[r2SCAN with HSE06's shift] 73.2SiO2-9.3B2O3-17.5ZnO glass (mol%) (remark: a learned potential made the glass): calculated Tauc bandgap Eg = 5.72 eV, refractive index (633 nm) = 1.504
[r2SCAN with HSE06's shift] Ge17Sb51Te6Se26 glass (remark: a learned potential made the glass; this method failed a lab check: Tauc gap, between like materials): calculated Tauc bandgap Eg = 0.343 eV
[r2SCAN with HSE06's shift] 78HfO2·22ZrO2 glass (remark: a learned potential made the glass): calculated Tauc bandgap Eg = 5.229 eV, refractive index (633 nm) = 2.129
[r2SCAN with HSE06's shift] amorphous Zr71Al29 oxide (remark: a learned potential made the glass): calculated Tauc bandgap Eg = 5.28 eV, refractive index (633 nm) = 2.080